tetragonal Mg₄GaSn₅ (P4/mmm, no. 123)
functional: PBEsol
unit-cell volume (Z = 1): 230.8 Å³
volume per atom: 23.08 Å³

orthorhombic ZnAl₂Si₂ (Pmma, no. 51)
functional: r2SCAN
unit-cell volume: 1390 Å³
number of formula units Z: 16
volume per atom: 17.38 Å³

rhombohedral Hg₂SSe (R3̄m, no. 166)
functional: r2SCAN
unit-cell volume (hexagonal axes): 269.5 Å³
number of formula units Z: 3

YbMn2Sb2 (P-3m1)
functional: HSE06
unit-cell volume (Z = 1): 135.7 Å³

ZnCd2In3P3Se3 (Cm)
functional: WC
unit-cell volume (24 atoms): 627.2 Å³
volume per atom: 26.13 Å³

TaNiSb (P63/mmc)
functional: PET-OMat-S (machine-learned potential)
unit-cell volume: 99.08 Å³
number of atoms in the cell: 6

palladium
functional: vdW-DF-C09
unit-cell volume (4 atoms): 58.10 Å³

hexagonal scandium(III) nitride (P6₃/mmc, no. 194)
functional: PBEsol
unit-cell volume (4 atoms): 52.54 Å³